Calculated properties

Crystal; Symmetry; Method; Result
Al3GaP4S12Se4; P1; r2SCAN; "conventional cell volume 569.8 Å³; number of formula units Z 1"
rock-salt VN; Fm-3m; r2SCAN; "unit cell volume (8 atoms) 72.08 Å³; volume per atom 9.010 Å³"
AcAg2BSe3S; P1; PET-OMat-S (machine-learned potential); "cell volume V (8 atoms) 180.6 Å³; volume per atom 22.57 Å³"
CaAg2S2; I4_1/amd; HSE06; "unit cell volume 440.2 Å³; number of formula units Z 4"
BaIr2P2; I4/mmm; PET-OMAD-S (machine-learned potential); "conventional cell volume 194.5 Å³; number of atoms in the cell 10"
La2HfZrP4; P2/m; r2SCAN; unit cell volume (8 atoms) 178.2 Å³
HgAuO2; P-1; r2SCAN; "unit cell volume 120.6 Å³; number of formula units Z 2; volume per atom 15.08 Å³"
inverse spinel NiFe2O4; Imma; r2SCAN+U, at 300 K with vibrations; unit-cell volume (28 atoms) 294.6 Å³
RbPdGa4Ge2; P4/mmm; r2SCAN+rVV10; conventional cell volume (Z = 1) 160.9 Å³
Ba2YAlS5; Cmc2_1; r2SCAN+rVV10; unit cell volume (36 atoms) 934.9 Å³
SnO2; Pnma; r2SCAN; cell volume (Z = 4) 140.1 Å³
Rh3Pt; I4/mmm; r2SCAN+D3(BJ)-ATM; "unit cell volume (8 atoms) 112.1 Å³; volume per atom 14.02 Å³"